Calculated properties

With DFT-PBE, we obtain for GaAl3N4 (Pm) a conventional cell volume of 87.53 Å³, a number of formula units Z of 1 and a volume per atom of 10.94 Å³.